{"compound": "VMnFeIn", "space_group": "F-43m", "method": "DFT-PBEsol", "remark": "doubtful; another spin order may be lower", "total spin moment [μB per formula unit]": 0.95}
{"compound": "YAg₃Se₃", "space_group": "R-3", "method": "HSEsol", "total spin moment per formula unit [μB]": 0.00}
{"compound": "Ta4Co3Au2", "space_group": "I4/mmm", "method": "DFT (r2SCAN)", "remark": "the magnetic order is undecided", "magnetic moment [μB/formula unit]": 5.12}
{"compound": "Fe₄Co₄CN", "space_group": "P4/mmm", "method": "hybrid DFT (HSE06)", "remark": "another spin order may be lower", "net moment [μB/formula unit]": 19.01}
{"compound": "Sr₃LuScO₆", "space_group": "R-3c", "method": "DFT (r2SCAN)", "total magnetic moment [μB/formula unit]": 0.00}
{"compound": "FeVAs₂O₈F₂", "space_group": "P-1", "method": "hybrid DFT (HSE06)", "remark": "another spin order may be lower", "magnetic moment [μB/formula unit]": 5.00}
{"compound": "Sr₂LaY₃Bi₂Se₁₂", "space_group": "Pc", "method": "DFT (r2SCAN)", "magnetic moment per formula unit [μB]": 0.00}
{"compound": "V₄Ni₃AgO₁₂", "space_group": "C2/m", "method": "DFT (r2SCAN)", "remark": "another spin order may be lower", "total magnetic moment [μB per formula unit]": 0.94}